ClHOSr (P6$_3$mc) ((11$\bar{2}$0) in-plane biaxial strain of +0.75%) was studied in mBJ, where its electron band mass equals 0.51 m_e.